Calculations on Sb₄Al₄NAs₇ (R3m) with N12 yield a unit cell volume (hexagonal axes, 48 atoms) of 1194 Å³ and a volume per atom of 24.87 Å³. Calculations on ZnSnSe (P3m1) with PET-MAD-S 1.6 (machine-learned potential) yield a conventional cell volume of 67.28 Å³ and a number of formula units Z of 1.